Task: estimate the r²SCAN result for La6IrIn2 (P-62m).
Answer: 5s orbital population per In atom (occupied states) 1.2, centre of gravity of the occupied In 5s states with respect to the Fermi energy -5.19 eV, 5p orbital population per In atom (occupied states) 2.1 and centre of gravity of the occupied In 5p states with respect to the Fermi energy -1.18 eV

Task: estimate the r²SCAN result for LaZn2 (Fd-3m).
Answer: 5d orbital population per La atom (occupied states) 3.0, centre of gravity of the occupied La 5d states with respect to the Fermi energy -1.77 eV, 4f orbital population per La atom (occupied states) 0.2, centre of gravity of the occupied La 4f states with respect to the Fermi energy -1.05 eV, 3d orbital population per Zn atom (occupied states) 10 and centre of gravity of the occupied Zn 3d states with respect to the Fermi energy -7.16 eV

Task: estimate the r²SCAN result for InMo2Ti3 (P4/mmm).
Answer: 5p orbital population per In atom (occupied states) 2.5 and centre of gravity of the occupied In 5p states with respect to the Fermi energy -2.61 eV

Task: estimate the r²SCAN result for UPa2NaO8 (F222).
Answer: 6d orbital population per Pa atom (occupied states) 1.5, centroid of the occupied Pa 6d PDOS (E_VBM = 0) -5.08 eV, 5f orbital population per Pa atom (occupied states) 1.5, centroid of the occupied Pa 5f PDOS (E_VBM = 0) -3.46 eV, 6d orbital population per U atom (occupied states) 1.5 and centroid of the occupied U 6d PDOS (E_VBM = 0) -5.04 eV

Task: estimate the r2SCAN+rVV10 result for Ca2SnI6 (P-31m).
Answer: 5s orbital population per Sn atom (occupied states) 2.0, centroid of the occupied Sn 5s PDOS (E_VBM = 0) -5.35 eV, 5p orbital population per Sn atom (occupied states) 1.7, 5p orbital population per I atom (occupied states) 5.5 and centroid of the occupied I 5p PDOS (E_VBM = 0) -2.06 eV

Q: What does r²SCAN give for AlHf4As (I422)?
A: The 5d orbital population per Hf atom (occupied states) is 3.1, the centre of gravity of the occupied Hf 5d states with respect to the Fermi energy is -1.69 eV, the 3p orbital population per Al atom (occupied states) is 2.4, the centre of gravity of the occupied Al 3p states with respect to the Fermi energy is -2.83 eV, the 4s orbital population per As atom (occupied states) is 1.4 and the centre of gravity of the occupied As 4s states with respect to the Fermi energy is -12.35 eV.

Task: estimate the r²SCAN result for Ga3Co2Eu (Cmcm).
Answer: 5d orbital population per Eu atom (occupied states) 1.8, centre of gravity of the occupied Eu 5d states with respect to the Fermi energy -2.96 eV, 4f orbital population per Eu atom (occupied states) 6.8, centre of gravity of the occupied Eu 4f states with respect to the Fermi energy -0.35 eV, 3d orbital population per Co atom (occupied states) 7.8 and centre of gravity of the occupied Co 3d states with respect to the Fermi energy -2.29 eV

Task: estimate the r2SCAN+rVV10 result for BaP15 (P-1).
Answer: 5p orbital population per Ba atom (occupied states) 6.0, centre of gravity of the occupied Ba 5p states with respect to the Fermi energy -14.50 eV, 3p orbital population per P atom (occupied states) 3.4 and centre of gravity of the occupied P 3p states with respect to the Fermi energy -5.26 eV

Q: What does r2SCAN+rVV10 give for PaY2Cs3Se6 (C2/m)?
A: The 4p orbital population per Se atom (occupied states) is 4.8 and the centre of gravity of the occupied Se 4p states with respect to the Fermi energy is -3.96 eV.

Q: What does r2SCAN+U give for Mn2SnV3P6O24 (P1)?
A: The 3d orbital population per V atom (occupied states) is 3.0, the centroid of the occupied V 3d PDOS (E_VBM = 0) is -3.11 eV, the 3p orbital population per P atom (occupied states) is 1.0, the centroid of the occupied P 3p PDOS (E_VBM = 0) is -6.95 eV, the 2p orbital population per O atom (occupied states) is 5.1 and the centroid of the occupied O 2p PDOS (E_VBM = 0) is -4.74 eV.

Task: estimate the r2SCAN+rVV10 result for C4H4CdN4O6 (P21/c).
Answer: 4d orbital population per Cd atom (occupied states) 10, centroid of the occupied Cd 4d PDOS (E_VBM = 0) -6.42 eV, 2p orbital population per C atom (occupied states) 2.8, centroid of the occupied C 2p PDOS (E_VBM = 0) -5.41 eV, 2p orbital population per O atom (occupied states) 4.5 and centroid of the occupied O 2p PDOS (E_VBM = 0) -3.35 eV

Task: estimate the r2SCAN+rVV10 result for Sn2CaRb2S4 (C2/m).
Answer: 4p orbital population per Rb atom (occupied states) 6.0, centroid of the occupied Rb 4p PDOS (E_VBM = 0) -11.98 eV, 5s orbital population per Sn atom (occupied states) 1.6, centroid of the occupied Sn 5s PDOS (E_VBM = 0) -6.51 eV, 5p orbital population per Sn atom (occupied states) 2.1 and 3p orbital population per S atom (occupied states) 5.0

Q: What does r²SCAN give for FeCu2GeS4 (I-4)?
A: The 3d orbital population per Cu atom (occupied states) is 9.7, the centroid of the occupied Cu 3d PDOS (E_VBM = 0) is -2.07 eV, the 3d orbital population per Fe atom (occupied states) is 6.4, the centroid of the occupied Fe 3d PDOS (E_VBM = 0) is -3.02 eV, the 4s orbital population per Ge atom (occupied states) is 1.3 and the centroid of the occupied Ge 4s PDOS (E_VBM = 0) is -10.67 eV.

Q: What does r²SCAN give for BaHfGe2O7 (C2)?
A: The 4p orbital population per Ge atom (occupied states) is 1.0, the centroid of the occupied Ge 4p PDOS (E_VBM = 0) is -3.88 eV, the 2p orbital population per O atom (occupied states) is 5.1 and the centroid of the occupied O 2p PDOS (E_VBM = 0) is -2.09 eV.

Task: estimate the r²SCAN result for inverse perovskite PbYb3O.
Answer: 6p orbital population per Pb atom (occupied states) 2.9, centre of gravity of the occupied Pb 6p states with respect to the Fermi energy -2.35 eV, 2p orbital population per O atom (occupied states) 4.9 and centre of gravity of the occupied O 2p states with respect to the Fermi energy -5.92 eV

Q: What does r²SCAN give for Yb4Os7Ge6 (Im-3m)?
A: The 5d orbital population per Yb atom (occupied states) is 2.3, the centre of gravity of the occupied Yb 5d states with respect to the Fermi energy is -3.88 eV, the 4f orbital population per Yb atom (occupied states) is 13.4, the centre of gravity of the occupied Yb 4f states with respect to the Fermi energy is -0.86 eV, the 5d orbital population per Os atom (occupied states) is 7.0 and the centre of gravity of the occupied Os 5d states with respect to the Fermi energy is -2.46 eV.

Task: estimate the r²SCAN result for LaYAgAl (F-43m).
Answer: 4d orbital population per Ag atom (occupied states) 9.7, centre of gravity of the occupied Ag 4d states with respect to the Fermi energy -5.03 eV, 3p orbital population per Al atom (occupied states) 2.4 and centre of gravity of the occupied Al 3p states with respect to the Fermi energy -1.42 eV

Q: What does r²SCAN give for Cu2Mn2Ca3As4 (P-3m1)?
A: The 4p orbital population per As atom (occupied states) is 4.7 and the centroid of the occupied As 4p PDOS (E_VBM = 0) is -3.47 eV.

Task: estimate the r2SCAN+U result for Ni3Mn2VP6O24 (R3).
Answer: 3p orbital population per P atom (occupied states) 1.0, centre of gravity of the occupied P 3p states with respect to the Fermi energy -5.48 eV, 2p orbital population per O atom (occupied states) 5.0 and centre of gravity of the occupied O 2p states with respect to the Fermi energy -3.44 eV

Q: What does r2SCAN+rVV10 give for TiHg6As4Cl7 (Pa-3)?
A: The 5d orbital population per Hg atom (occupied states) is 9.9, the centroid of the occupied Hg 5d PDOS (E_VBM = 0) is -7.48 eV, the 3d orbital population per Ti atom (occupied states) is 2.5, the 4s orbital population per As atom (occupied states) is 1.7, the centroid of the occupied As 4s PDOS (E_VBM = 0) is -12.18 eV and the 4p orbital population per As atom (occupied states) is 3.8.

Q: What does r²SCAN give for VIr3 (Pmmn)?
A: The 3d orbital population per V atom (occupied states) is 3.9, the centre of gravity of the occupied V 3d states with respect to the Fermi energy is -2.40 eV, the 5d orbital population per Ir atom (occupied states) is 7.8 and the centre of gravity of the occupied Ir 5d states with respect to the Fermi energy is -3.91 eV.

Task: estimate the r²SCAN result for ordered YIn1.5Ga1.5 (Pmmm).
Answer: 4s orbital population per Ga atom (occupied states) 1.2, centre of gravity of the occupied Ga 4s states with respect to the Fermi energy -5.92 eV, 4p orbital population per Ga atom (occupied states) 2.0 and centre of gravity of the occupied Ga 4p states with respect to the Fermi energy -2.97 eV

Task: estimate the r²SCAN result for FeSc4Se (Pnma).
Answer: 3d orbital population per Sc atom (occupied states) 1.9, centre of gravity of the occupied Sc 3d states with respect to the Fermi energy -1.54 eV, 3d orbital population per Fe atom (occupied states) 6.8, centre of gravity of the occupied Fe 3d states with respect to the Fermi energy -2.27 eV, 4p orbital population per Se atom (occupied states) 4.8 and centre of gravity of the occupied Se 4p states with respect to the Fermi energy -5.02 eV

Q: What does r²SCAN give for ZnEuH4 (Pnma)?
A: The 1s orbital population per H atom (occupied states) is 1.3 and the centroid of the occupied H 1s PDOS (E_VBM = 0) is -5.07 eV.